{"compound": "Dy2Ni2As", "space_group": "P63/mmc", "method": "r2SCAN", "unit cell volume [Å³]": 198.1, "number of atoms in the cell": 10}
{"compound": "NaGaTi2O6", "space_group": "Amm2", "method": "r2SCAN", "volume of the conventional unit cell [Å³]": 484.4, "number of atoms in the cell": 40}
{"compound": "CdZn2Te2Se", "space_group": "P3m1", "method": "PBE", "conventional cell volume [Å³]": 177.7, "number of formula units Z": 1}
{"compound": "CsTlI2", "space_group": "P-3m1", "method": "PBEsol", "unit cell volume [Å³]": 190.9, "number of atoms in the cell": 4}
{"compound": "Pt2Ir2SiGe3", "space_group": "Pm", "method": "MACE-MPA-0 (machine-learned potential)", "unit cell volume [Å³]": 127.4, "number of atoms in the cell": 8}
{"compound": "ordered AlAs0.5P0.5", "space_group": "R3m", "method": "r2SCAN", "conventional cell volume (hexagonal axes) [Å³]": 260.3, "number of atoms in the cell": 12}
{"compound": "orthorhombic LaInO3", "space_group": "Pnma", "method": "PBEsol", "unit cell volume (Z = 4) [Å³]": 278.6}
{"compound": "Dy12TiSi11O41", "space_group": "Cm", "method": "r2SCAN", "unit cell volume [Å³]": 1724, "number of atoms in the cell": 130}
{"compound": "NbMoB2", "space_group": "Amm2", "method": "r2SCAN", "volume of the conventional unit cell (Z = 2) [Å³]": 86.64}
{"compound": "HfTaTi3Ir", "space_group": "R3m", "method": "HISS", "conventional cell volume (hexagonal axes, 18 atoms) [Å³]": 310.5}
{"compound": "Fe3Al2Si3O12", "space_group": "Ia-3d", "method": "optB86b-vdW", "unit cell volume (Z = 8) [Å³]": 1542}
{"compound": "AsS2", "space_group": "C2/m", "method": "LDA", "conventional cell volume [Å³]": 252.1, "number of formula units Z": 4, "volume per atom [Å³]": 21.01}
{"compound": "ScF3", "space_group": "P6322", "method": "r2SCAN", "unit-cell volume [Å³]": 340.8, "number of formula units Z": 6}
{"compound": "SrCu2Ga2", "space_group": "P4/nmm", "method": "HSE12", "unit cell volume [Å³]": 193.9, "number of formula units Z": 2}
{"compound": "Pb3Se2S", "space_group": "Cmcm", "method": "r2SCAN0", "unit-cell volume [Å³]": 687.6, "number of atoms in the cell": 24}
{"compound": "BaLaAs", "space_group": "Fmmm", "method": "PBEsol", "remark": "doubtful: it relaxed to a cell whose proportions differ from the given one's by over 8%", "cell volume (Z = 8) [Å³]": 762.0}
{"compound": "TaNb2WTe8", "space_group": "Imm2", "method": "rVV10", "unit cell volume [Å³]": 659.2, "number of formula units Z": 2}
{"compound": "SnGe2Se6", "space_group": "C2/c", "method": "r2SCAN+rVV10", "volume of the conventional unit cell [Å³]": 1010, "number of formula units Z": 4, "volume per atom [Å³]": 28.05}
{"compound": "MgYZn2Pb", "space_group": "I-4m2", "method": "HSEsol", "conventional cell volume [Å³]": 211.7, "number of formula units Z": 2, "volume per atom [Å³]": 21.17}
{"compound": "Ga2S3", "space_group": "P63cm", "method": "r2SCAN", "conventional cell volume (30 atoms) [Å³]": 853.2}
{"compound": "rock-salt YS", "space_group": "Fm-3m", "method": "CHGNet 0.3.0 (machine-learned potential)", "unit-cell volume (Z = 4) [Å³]": 170.6}
{"compound": "CaYAu2Zn2", "space_group": "C2/m", "method": "HSE06", "unit-cell volume [Å³]": 263.4, "number of formula units Z": 2, "volume per atom [Å³]": 21.95}
{"compound": "Hg8Cd3TaTe8S4", "space_group": "Cm", "method": "r2SCAN+rVV10", "volume of the conventional unit cell (48 atoms) [Å³]": 1513, "volume per atom [Å³]": 31.53}
{"compound": "CaMgPtGa2", "space_group": "Imm2", "method": "r2SCAN", "cell volume V [Å³]": 201.3, "number of atoms in the cell": 10}